Simulation summary

| compound | space group | system | theory | remark | result |
|---|---|---|---|---|---|
| amorphous Ti51Ta24Te25 oxide | - | - | r2SCAN+rVV10 | a learned potential made the glass | vibrational entropy at 300 K 2.33 k_B per atom; zero-point energy 71.1 meV/atom |
| orthorhombic BaSrGaAl | No. 38 | - | r²SCAN | - | energy above hull 59 meV/atom; cohesive energy 2.90 eV/atom; states at Fermi level 0.98 per eV per atom; unenhanced Sommerfeld coefficient 9.24 mJ/(mol K²); density 3.82 g/cm³ |
| orthorhombic TaNbGa$_{2}$ | No. 26 | - | r²SCAN | - | energy above hull 70 meV/atom; cohesive energy 5.34 eV/atom; states at Fermi level 0.18 per eV per atom; unenhanced Sommerfeld coefficient 1.72 mJ/(mol K²); density 10.47 g/cm³; formation energy with spin-orbit coupling -0.330 eV/atom |
| hexagonal Zr$_{3}$B$_{4}$Se | No. 187 | - | a learned potential, harmonic, on a structure that the potential relaxed and DFT didn't | - | ratio of the lowest phonon gap's upper edge to its lower (1 if there is no gap) by a learned potential 1.54; zero-point energy by a learned potential 73.6 meV per atom; vibrational entropy at 298 K by a learned potential 129.6 J/(mol K) |
| amorphous Ta$_{2}$O$_{5}$-Nb$_{2}$O$_{5}$-HfO$_{2}$ (molar ratio 50.9:24.6:24.6) | - | - | r2SCAN+rVV10 | a learned potential made the glass | vibrational entropy at 300 K 2.44 k_B per atom; zero-point energy 71.2 meV/atom |
| orthorhombic V$_{6}$MnRu$_{5}$ | No. 71 | - | r²SCAN | - | energy above hull 59 meV/atom; cohesive energy 5.52 eV/atom; states at Fermi level 0.94 per eV per atom; unenhanced Sommerfeld coefficient 26.5 mJ/(mol K²); density 9.00 g/cm³ |
| orthorhombic Mg$_{2}$Ni$_{4}$AsP$_{3}$ | No. 38 | [100], [001] shear strain component = +1.8% | PBEsol+DMFT | - | electronic heat capacity coefficient γ 11.26 mJ/(mol K²) |
| SrZn2Sb2 | P-3m1 | - | r2SCAN+rVV10 | - | vibrational entropy (50 K) 34.0 J/(mol K); vibrational entropy (100 K) 89.0 J/(mol K); vibrational entropy (200 K) 165.0 J/(mol K); vibrational entropy (298 K) 212.5 J/(mol K); vibrational entropy (600 K) 298.5 J/(mol K); vibrational entropy (1000 K) 362.0 J/(mol K) |